Computed values

[r2SCAN] Zr2Fe3Ge (space group P6_3/mmc), (11-20) face, slab: large: r2SCAN-calculated oxygen adsorption energy ΔE_O = -3.027 eV
[r2SCAN] hexagonal Mn5Si3 (space group P6_3/mcm), (0001) face: r2SCAN-calculated oxygen adsorption energy ΔE_O = -0.89 eV, r2SCAN-calculated carbon adsorption energy ΔE_C = 2.71 eV, r2SCAN-calculated ΔΔE_ads(C − O) = 3.60 eV